DFT-r2SCAN predicts that potassium lutetium double phosphate [P2₁/m] (at 300 K) has a median group velocity of heat-carrying phonons along the direction of highest thermal conductivity of 2.1 km s⁻¹ and a median phonon lifetime (heat-carrying modes, κ_max direction) of 3.4 ps. DFT-r2SCAN predicts that Zr₂La₂O₅Se₂ [I4/mmm] (at 300 K) has a median group velocity of heat-carrying phonons along the direction of highest thermal conductivity of 2.2 km s⁻¹ and a median phonon lifetime (heat-carrying modes, κ_max direction) of 11 ps. DFT-r2SCAN gives RbAuSe₂O₈ [C2/m] (at 300 K) a median group velocity of heat-carrying phonons along the direction of highest thermal conductivity of 2.0 km s⁻¹. DFT-r2SCAN predicts that BaGeN₂ [Cmce] (at 300 K) has a median group velocity of heat-carrying phonons along the direction of highest thermal conductivity of 2.0 km s⁻¹ and a median phonon lifetime (heat-carrying modes, κ_max direction) of 7.2 ps. DFT-r2SCAN gives LiUO₅B [P2₁/c] (at 600 K) a median group velocity of heat-carrying phonons along the direction of highest thermal conductivity of 2.0 km s⁻¹ and a median phonon lifetime (heat-carrying modes, κ_max direction) of 3.5 ps. r²SCAN+U+rVV10 gives CoMn2O6 [C2/m] (at 600 K) a median group velocity of heat-carrying phonons along the direction of highest thermal conductivity of 4.5 km s⁻¹ and a median phonon lifetime (heat-carrying modes, κ_max direction) of 5.7 ps. r²SCAN+rVV10 gives ScBiSe₃ [R3m] (at 300 K) a median group velocity of heat-carrying phonons along the direction of highest thermal conductivity of 1.4 km s⁻¹ and a median phonon lifetime (heat-carrying modes, κ_max direction) of 15 ps. r²SCAN+rVV10 predicts that MnCoSe₂ [P4̄m2] (at 300 K) has a median v_g (heat carriers, lowest-κ direction) of 0.99 km s⁻¹ and a median lifetime of heat-carrying phonons along the direction of lowest thermal conductivity of 26 ps. r²SCAN+U predicts that W₂CaO₆ [C2/m] (at 300 K) has a median group velocity of heat-carrying phonons along the direction of highest thermal conductivity of 2.1 km s⁻¹ and a median phonon lifetime (heat-carrying modes, κ_max direction) of 9.6 ps. r²SCAN+rVV10 predicts that α-TiNI [Pmmn] (at 300 K) has a median v_g (heat carriers, lowest-κ direction) of 1.6 km s⁻¹ and a median lifetime of heat-carrying phonons along the direction of lowest thermal conductivity of 91 ps. r²SCAN+U gives BaVSi2O7 [Cmcm] (at 300 K) a median group velocity of heat-carrying phonons along the direction of highest thermal conductivity of 2.8 km s⁻¹ and a median phonon lifetime (heat-carrying modes, κ_max direction) of 11 ps. DFT-r2SCAN gives ZnSr₂AsN [P2₁/m] (at 300 K) a median group velocity of heat-carrying phonons along the direction of highest thermal conductivity of 1.7 km s⁻¹ and a median phonon lifetime (heat-carrying modes, κ_max direction) of 8.6 ps.